DFT results

| compound | space group | system | functional | r2SCAN frequency of the lowest optical mode at Γ (imaginary modes shown as negative) [1/cm] | r2SCAN wavenumber of the highest optical mode at Γ excluding the non-analytical term [1/cm] | softest cell-doubling zone-boundary phonon in r2SCAN (imaginary frequencies given as negative) [1/cm] | wavenumber of the largest imaginary mode at the r²SCAN level (written as negative, 0 if absent) [1/cm] | maximum phonon energy ħω_max (r²SCAN) [1/cm] | average phonon frequency (r2SCAN) [1/cm] |
|---|---|---|---|---|---|---|---|---|---|
| Sr2HgS3 | C2/m | element: Sr | r2SCAN, harmonic | 51 | 382 | 8 | 0 | 408 | 155 |